Calculated properties

At the r2SCAN level, Sr3Zn2 in P4/mbm, no. 127 shows a mean Bader basin volume (Sr) of 29.3 Å³ and a mean Bader basin volume (Zn) of 43.7 Å³.